Calculations on monoclinic Ca2BeIrO6 in Pc, No. 7 with r2SCAN yield a unit-cell volume (Z = 2) of 229.8 Å³.

With r2SCAN, we obtain for rhombohedral Ti2AlC in R3m, No. 160 a unit-cell volume (hexagonal axes, Z = 3) of 166.3 Å³ and a volume per atom of 13.86 Å³.

Calculations on orthorhombic CoC4N2H4Cl2 in Cmmm, No. 65 with rVV10 (remark: doubtful) yield a unit-cell volume of 287.1 Å³ and a number of atoms in the cell of 26.

With PET-OMat-S (machine-learned potential), we obtain for tetragonal Mn2RuAl3 in P4/mmm, No. 123 a unit-cell volume (Z = 1) of 79.03 Å³.

With PBE, we obtain for tetragonal W7Nb in P-4m2, No. 115 a unit-cell volume (8 atoms) of 132.1 Å³.

Calculations on tetragonal NaLiSc2Te4 in I-4, No. 82 with PBEsol yield a unit-cell volume (16 atoms) of 563.8 Å³.

With SevenNet-0 (machine-learned potential), we obtain for Cd2SSe in P-6m2 a unit-cell volume (4 atoms) of 90.35 Å³.

With r2SCAN, we obtain for hexagonal trimanganese silicide (Mn3Si) in P6_3/mmc, No. 194 a unit-cell volume (8 atoms) of 100.8 Å³.